Computed values

r2SCAN+D3(BJ) run on NbReSSe3 (P3m1) finished: density = 7.451 g/cm³, mean distance to the nearest neighbour = 2.511 Å, lattice constant a = 3.382 Å, lattice constant c = 12.33 Å, mean distance from the Re site to its 6 nearest neighbours = 2.511 Å
r2SCAN+rVV10 run on Sn3S5 (C2/m) finished: density = 4.19 g/cm³, energy above competing phases = 33 meV/atom, cohesive energy = 3.71 eV/atom
r2SCAN meta-GGA run on Co2AlGe (Fm-3m) finished: density = 7.85 g/cm³, energy above competing phases = 56 meV/atom, cohesive energy = 4.50 eV/atom, states at Fermi level = 0.27 per eV per atom
r2SCAN+U run on Cu2NiTeO6 (Ibca) finished: density = 6.24 g/cm³, energy above competing phases = 12 meV/atom
r2SCAN meta-GGA run on Ba2ZnF7 (C2/c) finished: density = 5.00 g/cm³
r2SCAN meta-GGA run on Zn2O (Pm) finished: density = 6.22 g/cm³, energy above competing phases = 25 meV/atom, cohesive energy = 2.99 eV/atom, states at Fermi level = 0.08 per eV per atom
r2SCAN meta-GGA run on YThO3I (P-3m1) finished: density = 7.01 g/cm³, energy above competing phases = 45 meV/atom, cohesive energy = 6.86 eV/atom
r2SCAN meta-GGA run on TaB6 (P3m1), nonmagnetic calculation finished: density = 6.75 g/cm³, cohesive energy = 6.69 eV/atom, states at Fermi level = 0.095 per eV per atom
r2SCAN+rVV10 run on melt-quenched amorphous Sb0.39Se0.28S0.19Te0.14 (remark: a learned potential made the glass) finished: density = 5.068 g/cm³, Young's modulus = 20.933 GPa, mean bond length = 2.655 Å, formation energy = -0.153 eV/atom
r2SCAN meta-GGA run on MgNbRh2 (Fm-3m) (remark: elastically unstable) finished: density = 8.76 g/cm³
r2SCAN meta-GGA run on Ti6Zn5Ga (Cmmm) finished: density = 6.20 g/cm³
r2SCAN meta-GGA run on Zr3Ti2Si3 (P6_3/mcm) finished: density = 5.37 g/cm³, energy above competing phases = -4 meV/atom, cohesive energy = 5.95 eV/atom, states at Fermi level = 0.40 per eV per atom
r2SCAN+U run on BaSrBiFeO6 (F-43m) finished: density = 7.08 g/cm³
r2SCAN meta-GGA run on a-Cu0.51Si0.26Nb0.23 (remark: a learned potential made the glass) finished: density = 7.477 g/cm³, mean coordination = 11.97, mean bond length = 2.666 Å, formation energy = -0.136 eV/atom
r2SCAN meta-GGA run on Hf6Cd4Tl2N3 (C2/m) finished: density = 12.21 g/cm³, energy above competing phases = 42 meV/atom, cohesive energy = 4.86 eV/atom, states at Fermi level = 0.38 per eV per atom
r2SCAN meta-GGA run on Co3Ni2Pt (Cmmm) finished: density = 11.69 g/cm³, energy above competing phases = 24 meV/atom, cohesive energy = 4.92 eV/atom, states at Fermi level = 0.64 per eV per atom